Computed values

- CaThF6 (space group P-6m2): r²SCAN0 magnetic moment per atom 0.00 μ_B/atom
- Mg2ZnTeO6 (space group P-1): PBE0 magnetic moment per atom 0.00 μ_B/atom
- magnesium alanate (space group C2/m): vdW-DF-cx magnetic moment per atom 0.00 μ_B/atom
- Li2HgCl4 (space group I-42m): r²SCAN+rVV10 magnetic moment per atom 0.00 μ_B/atom